Simulation summary

Compound; Space group; Method; Result
tetragonal RhPt₄Zn₅; P4/mmm; DFT (r2SCAN); "number of electrons in occupied 4d states per Rh atom 8.8; centre of gravity of the occupied Rh 4d states with respect to the Fermi energy -2.15 eV; number of electrons in occupied 5d states per Pt atom 9.3; centre of gravity of the occupied Pt 5d states with respect to the Fermi energy -3.55 eV; number of electrons in occupied 3d states per Zn atom 10; centre of gravity of the occupied Zn 3d states with respect to the Fermi energy -7.40 eV"
orthorhombic CaIrInSn; Amm2; DFT (r2SCAN); "number of electrons in occupied 5d states per Ir atom 8.3; centre of gravity of the occupied Ir 5d states with respect to the Fermi energy -2.38 eV; number of electrons in occupied 5s states per In atom 1.3; centre of gravity of the occupied In 5s states with respect to the Fermi energy -5.79 eV; number of electrons in occupied 5p states per In atom 2.3; centre of gravity of the occupied In 5p states with respect to the Fermi energy -3.00 eV"
rhombohedral Ag₆In; R3̄; DFT (r2SCAN); "number of electrons in occupied 4d states per Ag atom 9.9; centre of gravity of the occupied Ag 4d states with respect to the Fermi energy -4.82 eV; number of electrons in occupied 5s states per In atom 1.3; centre of gravity of the occupied In 5s states with respect to the Fermi energy -5.98 eV; number of electrons in occupied 5p states per In atom 2.6; centre of gravity of the occupied In 5p states with respect to the Fermi energy -3.50 eV"
monoclinic HfGa₄Al; P2₁/m; DFT (r2SCAN); "number of electrons in occupied 3p states per Al atom 1.9; centre of gravity of the occupied Al 3p states with respect to the Fermi energy -4.26 eV"